Simulation summary

Pt4RhFe [Amm2] was studied in GGA-PBEsol, where its mass density equals 18.08 g/cm³, its average nearest-neighbor distance equals 2.706 Å, its cell parameter a equals 4.462 Å, its cell length b equals 8.193 Å, its cell length c equals 4.719 Å and its average distance from the Pt site to its 12 nearest neighbors equals 2.731 Å.
Within HSE06+D3(BJ), PS2 [C2/m] is found to have an average volume per atom of 18.9 Å³ per atom.
ZrN2I4 [P-1] was studied in r²SCAN+rVV10, where its ΔHf equals -0.72 eV atom⁻¹.
V4Cu3O12 [Im-3] was studied in r²SCAN+U, where its spontaneous magnetization equals 0.063 T and its Fermi-level spin polarization equals -100 %.
Sr3TaAs3O [Pnma] was studied in HSE06 hybrid DFT, where its calculated lowest direct bandgap equals 1.90 eV, its calculated band gap with SOC equals 1.83 eV and its calculated min. direct gap (incl. SOC) equals 1.87 eV.
Within r2SCAN meta-GGA, PaBa2Cs3S6 [C2/m] is found to have a non-SOC r2SCAN band gap of 2.34 eV.
MgAg2SnS4 [P-42m] was studied in rVV10 (remark: doubtful: the gap is so narrow that the bands may be inverted), where its directionally averaged hole effective mass (harmonic mean) equals 0.237 m0.
Ca3Si2O7 [P21/c] was studied in r2SCAN meta-GGA, where its shear modulus μ equals 48.1 GPa, its tensile modulus equals 123 GPa, its ν equals 0.28, its mass density equals 2.98 g/cm³, its B equals 92.4 GPa and its universal elastic anisotropy index equals 0.21. In the lab, Ca3Si2O7 (P21/c) shows a density of 2.96 g/cm³ (rankinite).
Ni4Sr2GeP3 [P-4m2] was studied in r2SCAN meta-GGA, where its interband contribution to ε2 at 0.5 eV equals 55, its interband contribution to ε2 at 0.75 eV equals 34, its interband contribution to ε2 at 1 eV equals 23, its interband contribution to ε2 at 1.25 eV equals 18, its interband contribution to ε2 at 1.5 eV equals 11 and its interband contribution to ε2 at 2 eV equals 9.7.
Within r2SCAN meta-GGA, inverse spinel copper cobaltite [Imma] is found to have a shear modulus μ of 77 GPa and a tensile modulus of 205 GPa.
Rb2K3NaF6 [C2/m] was studied in r²SCAN shifted to the HSE06 gap, where its n(0) equals 1.40, its high-frequency dielectric constant equals 1.97, its refractive index at 589 nm equals 1.41, its optical birefringence (λ → ∞) equals 0.001, its Δn at 589 nm equals 0.001 and its reciprocal dispersive power equals 96.
Pt2Li3Ge2 [R-3m] was studied in r2SCAN meta-GGA, where its principal component of the electric field gradient at the germanium site equals 8.50 ×10²¹ V/m², its germanium electric field gradient (EFG) asymmetry parameter equals 0.00, its abs(CQ) for Ge equals 40.3 MHz and its highest NQR transition frequency for Ge equals 6.72 MHz.
Within GGA-PBEsol, AgBa2Fe2N3 [Cc] is found to have a net magnetic moment μ of 0.00 Bohr magnetons per atom.
Within r²SCAN+rVV10, rhombohedral Bi2Se3 [R-3m] is found to have a net magnetic moment μ of 0.00 Bohr magnetons per atom.
In2Ba3As3P [C2] (under 3 GPa) was studied in GGA-PBEsol, where its minimum optical phonon frequency ω_min at the Γ point (imaginary modes negative) equals 41.95 1/cm.
Within r²SCAN+rVV10, La4SbAs3 [Pmmm] is found to have an elastic constant C44 of 29.0 GPa, an elastic constant C55 of 68.3 GPa and an elastic constant C66 of 29.1 GPa.
Within r2SCAN meta-GGA, Bi2CoSc6 [P-62m] is found to have a B0 of 72 GPa.
Zr3Er4O12 [P-1] was studied in r2SCAN meta-GGA, where its ΔHf equals -3.90 eV atom⁻¹.
Within HSE06 hybrid DFT, Sr4Mg2B3C9O15N9 [R3] is found to have a calculated lowest direct bandgap of 5.91 eV and a mass density of 3.33 g/cm³.
the HfO2(011) [Pbca]/GeO2(10-10) [P3121] interface was studied in r²SCAN+rVV10 with HSE06 band edges, where its VBM of the film relative to the substrate equals 0.66 eV and its CBM of the film relative to the substrate equals 1.24 eV.
NbS4 [C2/c] was studied in HSE06 hybrid DFT, where its high-frequency dielectric constant equals 6.63, its n equals 2.57, its Δn equals 1.044, its reflectance in the transparent region below the gap equals 0.194 and its αel equals 17.5 Å³ per formula unit.
Within r2SCAN meta-GGA, Ga2Co3Sr [P6/mmm] is found to have a ΔHf of -0.07 eV atom⁻¹.
Within r²SCAN+rVV10, SrCaMgSbAs [Cmc21] (remark: without LO-TO splitting) is found to have a highest optical phonon frequency at Γ of 275 1/cm.
Within HLE17, rutile vanadium(IV) oxide [P42/mnm] is found to have a N(E) within ~0.4 eV of EF of 0.441 states/eV per atom, a spin polarization around the Fermi energy of 100 % and a maximum local spin moment of 1.303 μ_B.